First-principles data

Bi$_{3}$O$_{3}$(AsO$_{4}$) (space group R3m, No. 160); r2SCAN shifted to the HSE06 gap; onset of direct absorption at 1 per μm: 3.53 eV; calculated onset above band gap: 0.13 eV; onset of direct absorption at 10 per μm: 4.14 eV; direct absorption at 589 nm: 0.00 per μm; efficiency of an ideal solar cell 0.5 μm thick by direct absorption: 1.2 %
ordered W$_{1.5}$Mo$_{1.5}$Al (space group R32, No. 155), neutral antisite aluminum on the molybdenum sublattice, 32-site supercell, all Δμ = 0 relative to the elemental phases; r2SCAN; defect formation energy: 1.03 eV
NbMoS$_{4}$ (space group Pm, No. 6); r2SCAN+rVV10; electron mass within layers: 0.72 m_e; electron density of states mass: 3.0 m_e; effective density of conduction states at 300 K: 1.3e+20 per cm³; distance to the next conduction band of its spin: 1.68 eV; hole mass: 1.1 m_e; hole mass within layers: 0.75 m_e
SrCu$_{3}$Ru$_{4}$O$_{12}$ (space group Im-3, No. 204); r2SCAN; volume: 10.3 Å³/atom